First-principles data

formula  space group  theory  remark  result
monoclinic MgKSbBr4Cl2  C2  SCAN  -  cell volume V (18 atoms) 583.0 Å³
L21 AlFe2Ta  -  WC  -  conventional cell volume 202.2 Å³; number of formula units Z 4
tetragonal Sr2Sb  I4/mmm  GAM  -  volume of the conventional unit cell (12 atoms) 480.6 Å³
triclinic VTaCuO6  P1  DFT (PBEsol)  not the ground state  volume of the conventional unit cell (Z = 1) 103.9 Å³